Calculated properties

Na3Mn2TiSe6 (#12) | r²SCAN | shortest Ti–Se distance 2.56 angstrom | shortest Mn–Se distance 2.61 angstrom | shortest Na–Se distance 2.95 angstrom
BaGe2S5 (Fd-3m) | r2SCAN+rVV10 | shortest Ge–S distance 2.15 angstrom | shortest Ba–S distance 3.23 angstrom
Ca3GeBr8 (R-3m) | r2SCAN+rVV10 | shortest Ge–Br distance 2.83 angstrom | shortest Ca–Br distance 2.88 angstrom
Ra2MoO3F4 (Cc) | r²SCAN | shortest Mo–O distance 1.73 angstrom | shortest Mo–F distance 2.07 angstrom | shortest Ra–F distance 2.67 angstrom
Zr6BiSb (#200) | r²SCAN | shortest Zr–Zr distance 2.80 angstrom | shortest Zr–Sb distance 3.15 angstrom | shortest Zr–Bi distance 3.16 angstrom
Li2TiV2S6 (#12) | r²SCAN | shortest V–S distance 2.36 angstrom | shortest Ti–S distance 2.42 angstrom | shortest Li–S distance 2.56 angstrom
CoRuF6 (#1) | r2SCAN+U | shortest Ru–F distance 1.90 angstrom | shortest Co–F distance 2.01 angstrom
BaBiO2(NO3) (#8) | r²SCAN | shortest N–O distance 1.25 angstrom | shortest Bi–O distance 2.18 angstrom | shortest Ba–O distance 2.65 angstrom